DFT results

- Ta2NbWSe6 [R3]: PET-OMAD-S (machine-learned potential) (remark: without LO-TO splitting) highest Γ-point phonon frequency 283 cm-1
- monoclinic Hf₂ZrS₂Se₄ [C2/m], -3% biaxial strain in the (001) plane, other dimensions held: rVV10 (remark: without LO-TO splitting) highest Γ-point phonon frequency 308 cm-1
- monoclinic ordered BBr₀.₅I₂.₅ [Pm], at 8 GPa: PET-OMat-S+D3(BJ) (machine-learned potential) (remark: without LO-TO splitting) highest Γ-point phonon frequency 769 cm-1
- MgAu2F8 [C2/m], -1.5% biaxial strain in the (001) plane: rVV10 (remark: without LO-TO splitting) highest Γ-point phonon frequency 589 cm-1
- monoclinic Sc₆NiRu₂Ir₃ [C2/m], +3% uniaxial strain along [010]: DFT-r2SCAN (remark: without LO-TO splitting) highest Γ-point phonon frequency 287 cm-1
- MgSc2O [R3m]: DFT-r2SCAN (remark: without LO-TO splitting) highest Γ-point phonon frequency 431 cm-1
- hexagonal YPo [P6₃/mmc]: rev-vdW-DF2 (remark: without LO-TO splitting) highest Γ-point phonon frequency 153 cm-1
- tetragonal Y₂ZrP₃ [I4/mmm]: DFT-PBEsol (remark: without LO-TO splitting) highest Γ-point phonon frequency 337 cm-1
- NiCu4In3 [P3m1]: MACE-MPA-0 (machine-learned potential) (remark: doubtful: it relaxed to a cell whose proportions differ from the given one's by over 8%; without LO-TO splitting) highest Γ-point phonon frequency 236 cm-1
- Hf2C [P-3m1], on the lattice of Ta2C: DFT-HSE06 (remark: without LO-TO splitting) highest Γ-point phonon frequency 666 cm-1
- BaLa2Fe [R3m]: MACE-MPA-0 (machine-learned potential) (remark: without LO-TO splitting) highest Γ-point phonon frequency 104 cm-1
- trigonal Ti₃SeO₅ [P31m]: SevenNet-0+D3(BJ) (machine-learned potential) (remark: without LO-TO splitting) highest Γ-point phonon frequency 522 cm-1
- gamma′-trinickel aluminide, +2.4% biaxial strain in the (110) plane: DFT-r2SCAN (remark: without LO-TO splitting) highest Γ-point phonon frequency 342 cm-1
- monoclinic GaAlS₂Se [Cm]: DFT-PBEsol (remark: without LO-TO splitting) highest Γ-point phonon frequency 486 cm-1
- CsRbLi2I4 [Imm2], +2% biaxial strain in the (100) plane: DFT-PBEsol (remark: without LO-TO splitting) highest Γ-point phonon frequency 322 cm-1
- rhombohedral AuAlS₂ [R-3m]: DFT-r2SCAN (remark: without LO-TO splitting) highest Γ-point phonon frequency 469 cm-1
- monoclinic La₂AlSbTe₆ [Cm]: rVV10 (remark: without LO-TO splitting) highest Γ-point phonon frequency 269 cm-1
- BaMgNa2V2O8 [P-3]: DFT-HSE06 (remark: without LO-TO splitting) highest Γ-point phonon frequency 930 cm-1
- tetragonal Hf₂NbAg [P4/mmm]: PET-MAD-S 1.6 (machine-learned potential) (remark: without LO-TO splitting) highest Γ-point phonon frequency 205 cm-1
- rhombohedral Al₅P₂As₂Bi [R3m], -1% biaxial strain in the (0001) plane: DFT-PBEsol (remark: without LO-TO splitting) highest Γ-point phonon frequency 436 cm-1
- orthorhombic Cs₂AgTaSe₄ [Fddd]: DFT-r2SCAN (remark: without LO-TO splitting) highest Γ-point phonon frequency 282 cm-1
- SnSb4O12 [I4/mmm]: DFT-r2SCAN (remark: without LO-TO splitting) highest Γ-point phonon frequency 838 cm-1
- BaTa2P2 [I4/mmm]: PET-OMat-S (machine-learned potential) (remark: without LO-TO splitting) highest Γ-point phonon frequency 304 cm-1
- rhombohedral Nb₂AuC [R3m]: DFT-HSE06 (remark: without LO-TO splitting) highest Γ-point phonon frequency 672 cm-1
- TaNbCr4 [F-43m], on the lattice of HfNbCr4: DFT-PBEsol (remark: without LO-TO splitting) highest Γ-point phonon frequency 394 cm-1
- cubic BaCaZnIn [F-43m]: DFT-r2SCAN (remark: without LO-TO splitting) highest Γ-point phonon frequency 132 cm-1
- tetragonal TiFePt₂ [I4/mmm]: EAM (force field) (remark: without LO-TO splitting) highest Γ-point phonon frequency 275 cm-1
- trigonal lithium indium telluride (LiInTe₂) [P-3m1], at 2 GPa: PBE0+SOC (remark: without LO-TO splitting) highest Γ-point phonon frequency 265 cm-1
- PdSeO3 [C2/m]: r2SCAN+rVV10 (remark: without LO-TO splitting) highest Γ-point phonon frequency 810 cm-1
- La3MnInS7 [P63]: DFT-r2SCAN (remark: without LO-TO splitting) highest Γ-point phonon frequency 358 cm-1
- orthorhombic Sc₂Ni₂Si [Immm], -2.25% biaxial strain in the (001) plane: SevenNet-l3i5 (machine-learned potential) (remark: without LO-TO splitting) highest Γ-point phonon frequency 433 cm-1
- tetragonal Cu₄TiTe₄ [I-42m], +0.75% uniaxial strain along [110]: DFT-PBEsol (remark: without LO-TO splitting) highest Γ-point phonon frequency 282 cm-1